First-principles data

Formula; Space group; Theory; Maximum directional plasma frequency ωp,max [eV]; ρ0λ [10⁻¹⁶ Ω m²]; ρλ figure of merit along the optimum axis [10⁻¹⁶ Ω m²]; ρλ along the worst axis [10⁻¹⁶ Ω m²]
ScHf; P4/nmm; r2SCAN+D4; 3.25; 17.6; 13.4; 47.3